DFT results

Sc2SnO2 (space group No. 139) by r2SCAN -> conventional cell volume (Z = 2) 170.8 Å³
CoPdNi2 (space group No. 119) by EAM (force field) -> unit cell volume 96.87 Å³, number of atoms in the cell 8
NiCu4ZnAl2 (space group No. 123) by r2SCAN -> unit cell volume 97.04 Å³, number of formula units Z 1
Ba2LaRuO6 (space group P-1) by MS-B86bl (remark: not the ground state) -> unit-cell volume 159.3 Å³, number of formula units Z 1
Fe2PBi (space group No. 187) by PBE (remark: doubtful) -> unit cell volume (Z = 1) 63.06 Å³
Nb2Ni (space group No. 12) by HSE06 -> unit-cell volume (6 atoms) 91.35 Å³
BaAuSn (space group No. 187) by PBEsol -> volume of the unit cell 88.30 Å³, number of atoms in the cell 3
LiTl3V2Cl9 (space group No. 12) by r2SCAN+U -> unit cell volume 724.5 Å³, number of atoms in the cell 30, volume per atom 24.15 Å³
Ti3Co3PbSi2 (space group P-62m) by r2SCAN -> unit cell volume 129.0 Å³, number of formula units Z 1
In3GaAs3Sb (space group No. 6) by r2SCAN -> cell volume V 229.3 Å³, number of formula units Z 1
CaFeBiHfO6 (space group No. 146) by WC (remark: not the ground state) -> unit cell volume (hexagonal axes, Z = 3) 396.0 Å³, volume per atom 13.20 Å³
ZrBrCl4 (space group No. 5) by optB86b-vdW -> unit cell volume (24 atoms) 772.8 Å³
LaAuGe (space group No. 186) by r2SCAN -> volume of the conventional unit cell 143.8 Å³, number of atoms in the cell 6
Cu2CdGeSeSTe2 (space group No. 8) by r2SCAN -> cell volume 397.9 Å³, number of formula units Z 2, volume per atom 24.87 Å³
PdAgNiSn2 (space group No. 156) by HSE06 -> cell volume (5 atoms) 91.49 Å³, volume per atom 18.30 Å³
BaSrCd4Si4 (space group No. 8) by PET-OMat-S (machine-learned potential) -> unit cell volume 479.6 Å³, number of formula units Z 2, volume per atom 23.98 Å³
Hf6GaN (space group No. 148) by MACE-MPA-0 (machine-learned potential) -> unit-cell volume (hexagonal axes) 450.8 Å³, number of atoms in the cell 24
Ag6GaGe (space group P-6m2) by r2SCAN -> unit-cell volume (Z = 1) 137.4 Å³
1T''-VTe2 (space group No. 12) by r2SCAN+D3(BJ) -> unit cell volume (Z = 6) 436.8 Å³, volume per atom 24.27 Å³
La3NTe3 (space group I4132) by r2SCAN -> cell volume 1795 Å³, number of formula units Z 8
AuCu3-type YIn3 by optB88-vdW -> unit cell volume 101.0 Å³, number of formula units Z 1, volume per atom 25.25 Å³
NiGe2 (space group Fm-3m) by r2SCAN -> conventional cell volume 183.5 Å³, number of atoms in the cell 12
InS (space group No. 12) by rVV10 -> unit cell volume (24 atoms) 644.6 Å³
In4GaPAs4 (space group No. 44) by LDA -> unit cell volume 518.7 Å³, number of atoms in the cell 20, volume per atom 25.93 Å³
Ge4SnSSe4 (space group No. 160) by PBEsol -> unit-cell volume (hexagonal axes, 30 atoms) 667.6 Å³
SnSi3O8 (space group C2/m) by PET-OMAD-S (machine-learned potential) -> volume of the conventional unit cell 212.1 Å³, number of formula units Z 2
Be4FeGe (space group F-43m) by LAK -> unit cell volume (Z = 4) 212.4 Å³
GeBiGaTe4 (space group P2) by PBE -> cell volume 476.2 Å³, number of formula units Z 2
spinel MgSc2Se4 by PBEsol -> unit cell volume (Z = 8) 1363 Å³
Sr2Hg (space group I4/mmm) by r2SCAN -> conventional cell volume 233.6 Å³, number of atoms in the cell 6, volume per atom 38.93 Å³
ThNi2B6 (space group No. 71) by r2SCAN -> unit cell volume 168.1 Å³, number of formula units Z 2, volume per atom 9.340 Å³
Li3InN2 (space group No. 206) by r2SCAN -> cell volume 1028 Å³, number of atoms in the cell 96, volume per atom 10.71 Å³